## orthorhombic CuTa2O6 (Immm)
HSE06 hybrid DFT results
largest absolute integrated magnetization in any Cu atomic sphere: 0.75 μ_B